a VP$_4$ contact to ZnO (000$\bar{1}$) was studied in DFT (r2SCAN), where its specific interface energy γ$_i$ equals 0.98 J/m².
Cu2As on 4H-SiC(000-1) was studied in DFT (r2SCAN), where its specific interface energy γ$_i$ equals 1.42 J/m².